r2SCAN meta-GGA run on ordered K₀.₅Li₀.₅F [P4/mmm, no. 123] finished: unit cell volume = 60.27 Å³, number of atoms in the cell = 4
r2SCAN+rVV10 run on BaSrNi [P2₁/m, no. 11] finished: unit cell volume = 242.6 Å³, number of atoms in the cell = 6, volume per atom = 40.43 Å³
DFT (PBEsol) run on ordered SnSe₀.₅Te₁.₅ [Pm, no. 6] finished: unit cell volume = 179.5 Å³, number of atoms in the cell = 6
r2SCAN meta-GGA run on UPb3 [Pm-3m] finished: unit cell volume = 114.8 Å³, number of atoms in the cell = 4, volume per atom = 28.69 Å³
r2SCAN meta-GGA run on sodium lutetium tungstate [I4̄m2, no. 119] finished: unit cell volume = 341.0 Å³, number of formula units Z = 2
r2SCAN meta-GGA run on Lu₄InGaN₆ [P2/m, no. 10] finished: unit cell volume = 150.8 Å³, number of formula units Z = 1
r2SCAN meta-GGA run on WNi₄Pd₂Zn [P4̄m2, no. 115] finished: unit cell volume (8 atoms) = 100.0 Å³
optB86b-vdW run on CsLiCdO₂ [P3m1, no. 156] finished: unit cell volume (Z = 1) = 84.92 Å³